{"formula": "Ba2Au4AlGaGe2", "sg": "C222", "xc": "rev-vdW-DF2", "conventional cell volume [Å³]": 471.0, "number of formula units Z": 2}
{"formula": "SrCa2Pd9", "sg": "R-3m", "xc": "DFT-r2SCAN", "cell volume (hexagonal axes) [Å³]": 669.6, "number of formula units Z": 3}
{"formula": "LuAlO3", "sg": "Pnma", "xc": "r²SCAN+rVV10", "unit cell volume [Å³]": 197.0, "number of atoms in the cell": 20}
{"formula": "InGaSTe", "sg": "C2", "xc": "revTPSS", "volume of the conventional unit cell (16 atoms) [Å³]": 424.2, "volume per atom [Å³]": 26.51}
{"formula": "NaVP2S6", "sg": "P2/c", "xc": "DFT-r2SCAN", "unit cell volume (Z = 2) [Å³]": 482.0}
{"formula": "K2CeAg2S4", "sg": "C2/m", "xc": "DFT-r2SCAN", "cell volume V [Å³]": 441.6, "number of atoms in the cell": 18, "volume per atom [Å³]": 24.53}
{"formula": "TaNb2S3Se3", "sg": "P3m1", "xc": "r²SCAN+D3(BJ)", "cell volume (Z = 1) [Å³]": 185.4}
{"formula": "half-Heusler HfIrAs", "sg": "F-43m", "xc": "MACE-MPA-0 (machine-learned potential)", "conventional cell volume [Å³]": 230.1, "number of atoms in the cell": 12}